DFT results

compound; space group; case; method; remark; result; measured
C2H14N6O6P2Zn; Fdd2; -; HSE06; -; theoretical band gap 6.70 eV; -
w-AlN; -; Mg dopant on an Al site neighboring a N vacancy; HSE06; -; "binding energy (positive if they attract) (Fermi level at the valence band's top) 1.45 eV; binding energy (positive if they attract) (Fermi level at mid-gap) 1.20 eV; binding energy (positive if they attract) (Fermi level at the conduction band's bottom) -0.26 eV; binding energy (positive if they attract) (between neutral defects) 4.76 eV"; -
C6H16N2O6; P21; -; r²SCAN+rVV10; -; "electrons per atom (filled shells, C 2p) 2.5; band centre from the valence band top (filled shells, C 2p) -5.42 eV; electrons per atom (filled shells, H 1s) 0.6; band centre from the valence band top (filled shells, H 1s) -5.98 eV; electrons per atom (filled shells, O 2p) 4.8; band centre from the valence band top (filled shells, O 2p) -3.16 eV"; -
Li3Al2RhO6; C2/m; -; HSE06; -; "theoretical least direct gap 4.58 eV; theoretical band gap with spin-orbit coupling 4.43 eV"; -
HgZn3S3Te; R3m; -1.6% uniaxial deformation along [1-100]; HSE06; -; "energy relative to the unstrained cell 1.443 meV/atom; uniaxial stress, positive in tension -1.091 GPa"; -
ZnBe3Se4; P-43m; antisite Se on the Zn sublattice, at the chemical potential limit most favorable to the defect; r²SCAN with HSE06 band edges; further charges may be stable; formation energy with Fermi level in mid gap 2.38 eV; -
LiMg4Os2H13; P63/mmc; Os vacancy, in equilibrium with the competing phases the host would decompose into; r²SCAN with HSE06 band edges; further charges may be stable; "formation energy with Fermi level at valence band top (charge +2) -1.11 eV; formation energy with Fermi level at valence band top (charge +1) 2.29 eV; formation energy with Fermi level at valence band top (charge 0) 3.85 eV; formation energy with Fermi level at valence band top (charge -2) 10.56 eV"; -
Pb7SnS8; I4/mmm; Ag dopant on a Pb site (site 1 of 2), on 1 of 14 sublattice sites; r²SCAN+rVV10; doubtful; substitution energy 1.38 eV; -
ScPSe2S2; P-1; -; r²SCAN+rVV10; -; "mean Bader basin volume (Sc) 10.8 Å³; mean Bader basin volume (P) 12.3 Å³; mean Bader basin volume (Se) 30.6 Å³; mean Bader basin volume (S) 27.7 Å³"; -
NaY3SiS7; P63; 300 K; r²SCAN; -; "lattice thermal conductivity 2.0 W/(m K); isotopically pure lattice thermal conductivity 2.0 W/(m K); lattice thermal conductivity in 100 nm grains 1.5 W/(m K); lattice thermal diffusivity 1.1 mm²/s; isochoric heat capacity 1.80 MJ/(m³ K); heat capacity weighted anharmonic linewidth percent of frequency 1.8"; -
FrCmS2; R-3m; -; r²SCAN+rVV10; -; "mean Bader basin volume (Fr) 39.1 Å³; mean Bader basin volume (Cm) 20.0 Å³; mean Bader basin volume (S) 31.9 Å³"; -
T′-Nd2CuO4; I4/mmm; -; r²SCAN+U; -; "electrons per atom (filled shells, Nd 5d) 1.3; band centre from the valence band top (filled shells, Nd 5d) -2.24 eV; electrons per atom (filled shells, Cu 3d) 9.3; band centre from the valence band top (filled shells, Cu 3d) -3.86 eV; electrons per atom (filled shells, O 2p) 4.9; band centre from the valence band top (filled shells, O 2p) -1.76 eV"; -
CoSc2IO8; Cmmm; -; r²SCAN; -; net magnetic moment 0.00 μB per atom; -
Mn5VO12; C2/m; -; r²SCAN+U+rVV10; -; "shear modulus 51.9 GPa; Young's modulus 127 GPa; Poisson ratio 0.23; density 4.54 g/cm³; hydrostatic bulk modulus 43.9 GPa; universal anisotropy index 13"; -
Fe2Co; P21/m; -; r²SCAN; -; "magnetisation 2.46 T; spin polarisation at Fermi level -28 %"; Fe2Co (phase not stated): saturation magnetisation 2.43 T (298 K, saturation induction, approximate composition)
1T-LiVS2; -; -; r²SCAN; -; "field gradient's asymmetry (S) 0.72; quadrupole coupling size (S) 2.81 MHz; highest NQR line (S) 1.52 MHz"; -
Mg8RhCu2; C2/m; -; r²SCAN; -; volume 18.2 Å³ per atom; -
NaLiAg2HfS4; P-42m; -; r²SCAN; -; formation energy -1.12 eV per atom; -
BaSnS3; Pnma; -; strained cells' stresses (r²SCAN+rVV10); -; longitudinal modulus, as AMSET was given it 96 GPa; -
VTa2NbC4; I-4m2; -; r²SCAN; -; density of states within about 0.4 eV of the Fermi level 0.439 states/eV per atom; -
rhombohedral LaGaO3; R-3c; native O interstitial, at the chemical potential limit most favorable to the defect; r²SCAN with HSE06 band edges; further charges may be stable; formation energy with Fermi level in mid gap 3.03 eV; -
Ba2Sr3Mg3; Immm; -; r²SCAN; -; "log moment slope with log volume 0.34; hydrostatic bulk modulus 14.4 GPa"; -
ordered GeSe0.875S0.125; P-1; Ge vacancy, Wyck. 2i, x/a = 0.33, y/b = 0.73, z/c = 0.63; HSE06; -; "transition level above valence band (+2/0) 0.04 eV; transition level below conduction band (+2/0) 1.39 eV; transition level above valence band (0/-1) 0.04 eV; transition level below conduction band (0/-1) 1.39 eV; transition level above valence band (-1/-2) 0.18 eV; transition level below conduction band (-1/-2) 1.25 eV"; -
Ir3Co5; I-4m2; -; PBEsol+DMFT; -; "largest lasting moment of a d shell in the paramagnet 0.685 μB; largest instantaneous moment of a d shell 1.629 μB; mass enhancement of the quasiparticles 1.830"; -
NiAuF; Pmn21; -; r²SCAN; -; sizes of spin moments (with spin-orbit coupling, Ni) 1.38 μB; -
RbClF2; R-3m; -; AFQMC; -; cohesive energy 2.694 eV/atom; -
K2MgHfTe4; P2/m; -; r²SCAN+rVV10 shifted to the HSE06 gap; -; "theoretical onset above band gap 0.03 eV; onset of direct absorption at 10 per μm 2.25 eV; direct absorption at 589 nm 1.7 per μm; efficiency of an ideal solar cell 0.5 μm thick by direct absorption 26.4 %"; -
Hg2CdTeSe2; Cmc21; negative charge carriers (e⁻); HSE06+SOC; -; "Seebeck coefficient at 600 K (doping 1e+18 per cm³) -185 μV/K; Seebeck coefficient at 600 K (doping 1e+19 per cm³) -78 μV/K"; -
C8H16Au2N8Pt; P-1; -; r²SCAN+rVV10 shifted to the HSE06 gap; -; "refractive index at 589 nm (at 23° from c) 1.79; refractive index at 589 nm (at 23° from b) 1.88; refractive index at 589 nm (at 7° from a) 2.35"; -
Rb2SeCl6; Fm-3m; -; r²SCAN+rVV10 shifted to the HSE06 gap; -; "onset of direct absorption at 10 per μm 3.47 eV; direct absorption at 589 nm 0.00 per μm; efficiency of an ideal solar cell 0.5 μm thick by direct absorption 1.6 %"; -
Na3BN2; P21/c; -; r²SCAN; -; "highest phonon frequency 1729 cm-1; highest longitudinal phonon frequency at gamma 1729 cm-1; mean phonon frequency 384 cm-1; Debye temperature of the mean phonon frequency 737 K; widest phonon gap 618 cm-1; zero point energy 71.5 meV/atom"; -
spinel HgCr2Se4; -; -; r²SCAN; -; field gradient's asymmetry (Se) 0.00; -